| compound | symmetry | method | total magnetic moment [μB per formula unit] |
|---|---|---|---|
| BaTaN₂ | P4/nmm | PBE | 0.00 |